{"formula": "V3SiC", "sg": "Cmcm", "case": "(130) surface, ending in Si over V", "xc": "r2SCAN", "tensile surface stress averaged over directions [N/m]": 2.5}
{"formula": "(001)-oriented BaCaSi surface", "sg": "Pnma", "case": "top layer Ba, then Si", "xc": "r2SCAN", "tensile surface stress averaged over directions [N/m]": 0.7}
{"formula": "BaSrSn", "sg": "Pnma", "case": "(001) surface, ending in Ba over Sn", "xc": "r2SCAN", "tensile surface stress averaged over directions [N/m]": 0.1}
{"formula": "Zr5Mo", "sg": "C2/m", "case": "(100) surface, ending in Zr over Zr and ZrMo", "xc": "r2SCAN", "tensile surface stress averaged over directions [N/m]": 2.0}
{"formula": "(010)-oriented β-MoB surface", "case": "top layer B, then Mo", "xc": "r2SCAN", "tensile surface stress averaged over directions [N/m]": 3.5}
{"formula": "(112)-oriented La2Au4GeSi3 surface", "sg": "P-4m2", "case": "top layer AuSi, then La2Au2GeSi", "xc": "r2SCAN", "tensile surface stress averaged over directions [N/m]": 1.8}
{"formula": "(013)-oriented BaSr2Ga4 surface", "sg": "Immm", "case": "top layer Sr, then Ga", "xc": "r2SCAN", "tensile surface stress averaged over directions [N/m]": 0.5}
{"formula": "(001)-oriented LaNiRuB2 surface", "sg": "I-4m2", "case": "top layer half a plane of La, then B", "xc": "r2SCAN", "tensile surface stress averaged over directions [N/m]": 1.4}
{"formula": "(11-20)-oriented Chevrel-phase TlMo6S8 surface", "case": "top layer S, then MoS", "xc": "r2SCAN", "tensile surface stress averaged over directions [N/m]": 0.8}
{"formula": "LaYSe3", "sg": "Pnma", "case": "(001) surface, ending in Y over Se", "xc": "r2SCAN+rVV10", "tensile surface stress averaged over directions [N/m]": 0.2}
{"formula": "(100)-oriented TbAgAs2 surface", "sg": "Pnma", "case": "top layer half a plane of As, then Tb", "xc": "r2SCAN", "tensile surface stress averaged over directions [N/m]": -0.3}
{"formula": "(101)-oriented ZnNi2O4 surface", "sg": "I41/a", "case": "top layer half a plane of Ni, then Zn", "xc": "r2SCAN", "tensile surface stress averaged over directions [N/m]": -0.5}